First-principles data

[GGA-PBEsol] Cd3Al3Bi3SeS2 [Cm]: lowest ω_opt(Γ) (< 0 if imaginary) = 36.35 cm⁻¹
[SevenNet-l3i5 (machine-learned potential)] K2PI5 [I4mm]: lowest ω_opt(Γ) (< 0 if imaginary) = 14.44 cm⁻¹
[r2SCAN meta-GGA] BaGaF5 [P2_12_12_1]: centre of the most intense infrared absorption band = 229 cm⁻¹, integrated IR intensity (strongest peak) = 179 km/mol, sum of infrared (IR) band intensities = 1590 km/mol, highest polar LO phonon frequency = 595 cm⁻¹
[r²SCAN+rVV10] amorphous Hf66Al23Mg11 oxide (remark: a learned potential made the glass; this method failed its lab check; its conductivities tend to be low): κ at 300 K in the Allen-Feldman model = 0.871 W m-1 K-1, thermal diffusivity at 300 K = 0.336 mm²/s
[r2SCAN meta-GGA] HfNi2Cu [Pmmn]: Hf 5d partial density of states at the Fermi level per eV per Hf atom = 0.60, Ni 3d partial density of states at the Fermi level per eV per Ni atom = 0.35, Cu 3d partial density of states at the Fermi level per eV per Cu atom = 0.12
[r²SCAN+rVV10] Se5S [P2/c], (100) surface: surface energy = 0.2 J/m^2
[r2SCAN meta-GGA] TbAsSe [Pnma]: bulk modulus B = 80 GPa
[r²SCAN+rVV10] Ba2AgO2Cl [R-3m]: enthalpy of formation = -2.3 eV atom⁻¹
[r2SCAN meta-GGA] Sr2Ge3 [Cmcm]: width of the energy range where the principal components of Re ε differ in sign = 0.11 eV, average interband ε₂ between 800 and 2500 nm = 19
[G₀W₀@r²SCAN (with r²SCAN's spin-orbit coupling added)] Ba2SrAu2Al2O5 [I4/mmm]: calculated G0W0+SOC direct band gap = 1.89 eV, calculated G0W0+SOC direct–fundamental gap difference = 0.22 eV
[r2SCAN meta-GGA] ZrPtGa5 [P4/mmm]: Ga 4p orbital occupancy per atom = 2.0, occupied Ga 4p band centre relative to EF = -4.36 eV
[GGA-PBEsol] TiPtFeAl [I-4m2]: unit-cell parameter a = 4.244 Å, unit-cell parameter c = 5.997 Å, mass density = 10.02 g/cm^3, mean nearest-neighbour (NN) spacing = 2.598 Å, mean bond length at the Pt site for 8-fold coordination = 2.598 Å
[r²SCAN+rVV10] hexagonal Mg(0001) on tetragonal YSi2(001), lattice match 2: work of separation per unit area = 1.72 J/m^2, shortest interatomic distance across the interface = 2.59 Å, ΔΦ (film relative to the substrate) = -0.633 eV
[r²SCAN + spin-orbit coupling] NiPd2Pt6 [C2/m]: spin part of the magnetisation = 0.29 T
[r²SCAN+rVV10] Bi6TiO8(PO4)2 [C2]: magnetic moment per atom = 0.0 μB per atom
[r2SCAN meta-GGA] Y6CoNi [Pmc2_1]: intraband plasma frequency = 1.27 eV, rms band velocity at the Fermi level = 1.43 ×10⁵ m/s, ρλ = 48.8 ×10⁻¹⁶ Ω m², lowest plasma frequency ωp = 1.11 eV, largest intraband plasma frequency = 1.40 eV, best-axis ρλ = 40.1 ×10⁻¹⁶ Ω m²
[r²SCAN+rVV10] Ba2AlSbAs [P2_1/m]: average interband ε₂ between 800 and 2500 nm = 5.6
[GGA-PBEsol] Sc2NiGa [P4/mmm]: mean density of states in a window of roughly ±0.2 eV centred on EF = 0.635 states/eV per atom, average Fermi velocity = 3.604 10⁵ m/s, G_Hill = 46.11 GPa, aggregate Young's modulus Y (VRH) = 120.0 GPa, C11 = 152.4 GPa, C12 = 71.20 GPa
[r2SCAN meta-GGA] ScNiCuZn [F-43m]: volume per atom = 14 Å^3/atom
[r²SCAN+U] Ni3Fe4(PO4)6 [P-1], (010) slab, terminated by half a layer of O over half a layer of O and FeO: surface energy = 0.7 J/m^2
[HSE06 hybrid DFT] Mg4Nb2O9 [P2_1/c] (remark: without LO-TO splitting): top zone-centre optical mode = 836 cm⁻¹
[r²SCAN+rVV10] K2Se3 [Cmc2_1]: electron DOS effective mass = 0.96 m₀, NC (300 K) = 2.4e+19 cm^-3, energy of the next conduction band above the lowest one = 0.97 eV, hole effective mass mh* = 1.9 m₀, hole density-of-states effective mass = 3.7 m₀, 300 K effective density of valence-band states NV = 1.8e+20 cm^-3
[LAK] RbAlGeBr6 [P312]: enthalpy of formation = -1.3 eV atom⁻¹
[r2SCAN meta-GGA] BaCu4P2 [Cmmm]: bulk modulus B = 76 GPa
[r2SCAN meta-GGA] MgAu6Zn6 [P6/mmm]: intraband plasma frequency = 6.03 eV, rms band velocity at the Fermi level = 9.17 ×10⁵ m/s, ρλ = 13.5 ×10⁻¹⁶ Ω m², lowest plasma frequency ωp = 5.72 eV, largest intraband plasma frequency = 6.62 eV, best-axis ρλ = 12.5 ×10⁻¹⁶ Ω m²
[r2SCAN meta-GGA] Ti3MoC4 [I4/mmm], (100) slab, thickness t = 8.6 Å: work function φ = 4.0 eV
[PBEsol+DMFT at 600 K with a fixed double counting, paramagnetic] LaMn4Sb12 [Im-3], double counting: fixed, kelvin: 600: band gap of the paramagnetic state from DMFT = 0.0 eV, long-time local moment from DMFT = 2.80 μB, instantaneous local moment from dynamical mean-field theory = 3.13 μB
[GGA-PBEsol] NaAgS [Cmme] (remark: without LO-TO splitting): top zone-centre optical mode = 335 cm⁻¹
[PET-OMAD-S (machine-learned potential)] Pb2SnNb3O9 [Cmmm], strained +3.38% in shear between [100] and [001]: total energy per atom referenced to zero strain = 1.374 meV per atom, stress in shear = 1.012 GPa
[r2SCAN meta-GGA] Y2ScN3 [P-3m1], small electron polaron (remark: no self-trapped carrier was found): self-trapping energy EST = 0.00 eV
[GGA-PBEsol] FePTe [P2_1/c]: calculated energy gap = 0.7 eV
[DFT-LDA] LaYInCd [F-43m]: enthalpy of formation = -0.5 eV atom⁻¹